r²SCAN run on Sr6CaSn(BO3)6 [No. 148] finished: static relative permittivity = 10.7
MS0 run on KInO2 [R-3m], neutral K vacancy, 28-atom cell finished: calculated largest eigenvalue gap in the neighborhood of the Fermi level = 2.745 eV, calculated energy of the lowest unoccupied state relative to the highest occupied state = 0.000 eV